CoAuS2 in P63/mmc, electrons
functional: HSE06 with spin–orbit coupling
absolute Seebeck coefficient S(T = 900 K) at doping level N = 1e+18 cm⁻³: -750 μV/K
absolute Seebeck coefficient S(T = 900 K) at doping level N = 1e+19 cm⁻³: -574 μV/K
absolute Seebeck coefficient S(T = 900 K) at doping level N = 1e+20 cm⁻³: -377 μV/K
absolute Seebeck coefficient S(T = 900 K) at doping level N = 1e+21 cm⁻³: -186 μV/K

CrTiF₆ in I4/mmm
functional: r2SCAN+U
unsigned quadrupole coupling constant (QCC) of Ti: 25.7 MHz
highest NQR transition frequency for Ti: 5.50 MHz

NaSn2(PO4)3 in R-3c, Na on Sn's site, in the growth that favours it most
functional: r2SCAN with HSE06 band edges
formation energy (charge -2, Fermi level at VBM): 9.05 eV
formation energy (charge -3, Fermi level at VBM): 12.39 eV

TiSi3NbC5 in P3m1
functional: MACE-MPA-0 (machine-learned potential)
lowest zone-center optical phonon frequency (negative if imaginary): 67.36 cm-1

YSbSe₃ in P2₁/m, vacant yttrium site (Va_Y), defect formation energy minimized over growth conditions
functional: r2SCAN+rVV10 with HSE06 band edges
remark: further charges may be stable
formation energy ΔEf with the Fermi level at the center of the bandgap: 0.53 eV

Mn3Al2Si3O12 in Ia-3d, at 600 K
functional: r2SCAN+U
κL: 3.0 W/(m K)
kL (no isotope scattering): 3.0 W/(m K)
lattice thermal conductivity at a grain size of 100 nm: 2.8 W/(m K)
phonon thermal diffusivity: 0.81 mm²/s
constant-volume volumetric heat capacity ρc_v: 3.73 MJ/(m³ K)
heat-capacity-weighted relative anharmonic linewidth (% of phonon frequency): 5.1

Ti₂Nb₃Cu₂ in C2/m
functional: r2SCAN
elastic constant C44: 37.9 GPa
elastic constant C55: 49.9 GPa
elastic constant C66: 40.3 GPa
elastic constant C15: 7.3 GPa
elastic constant C25: -3.6 GPa
elastic constant C35: -0.7 GPa

Mg₂La₂Sb₂O in I4/mmm
functional: MACE-MPA-0 (machine-learned potential)
lowest zone-center optical phonon frequency (negative if imaginary): 66.60 cm-1

Na3Sr3GaAs4 in P63mc
functional: r2SCAN+rVV10 and r2SCAN
Fröhlich coupling constant α for electrons: 0.716
stabilisation energy of the electron polaron: 17 meV
polaron-renormalized electron effective mass: 0.22 m_e
hole Fröhlich parameter αh: 1.12
binding energy of the hole polaron: 26 meV
polaron effective mass mp* (holes): 0.47 m_e

Ba₃MoO₆ in C2/m, (010) in-plane biaxial strain of +2%, no out-of-plane cell relaxation
functional: r2SCAN+D3(BJ)
lowest zone-center optical phonon frequency (negative if imaginary): 69.17 cm-1
mean electronic dielectric constant ε∞: 4.419
direction-averaged n(0): 2.102

LiAgCuBr₄ in Imma
functional: r2SCAN+rVV10
cell volume per atom: 24 Å3/atom

SrRu₂O₆ in P6₃/mcm
functional: r2SCAN and HSE06
frequency of the highest polar LO mode: 711 cm-1

MnFeCo₂Ga₄ in C2/m
functional: r2SCAN
EFG tensor eigenvalue Vzz for Co: 7.45 ×10²¹ V/m²
electric field gradient asymmetry η at the cobalt nucleus: 0.04
unsigned quadrupole coupling constant (QCC) of Co: 75.6 MHz
highest NQR transition frequency for Co: 16.2 MHz

Sc₂Ni₂Zn₃ in C2/m
functional: r2SCAN
L*: 78
a*: 4
CIELAB b*: 1
C*ab: 4

Li4RuTcO6 in C2
functional: r2SCAN
paramagnetic Curie temperature θp: -238 K

TiRh₇ in Fm-3m, +2% biaxial strain parallel to (001)
functional: HSE06
density of states within about 0.2 eV of the Fermi energy: 0.836 states/eV per atom
E(ε) − E(0): 14.25 meV per atom
average in-plane stress (tensile positive): 8.027 GPa